MoTeSe (P-6m2) by r2SCAN+rVV10 → electron effective mass 0.71 electron masses
MgCd₅S₄Te₂ (P1) by DFT-r2SCAN → electron effective mass 0.15 electron masses
RbIF (I4/mmm) by DFT-HSE06 → electron effective mass 0.84 electron masses
Ba₂AsTaO₆ (Fm-3m) by TASK → electron effective mass 0.75 electron masses
MgSnSeO₆ (P312) by PBEsol+D3(BJ) → electron effective mass 0.28 electron masses
Cu₃AgAl₄O₈ (R-3m) by DFT-PBEsol → electron effective mass 0.64 electron masses
C₆H₆KLiO₇ (P-1) by r2SCAN+rVV10 → electron effective mass 4.30 electron masses
K₃LiNp₂O₆ (C2/m) by DFT-r2SCAN → electron effective mass 29.00 electron masses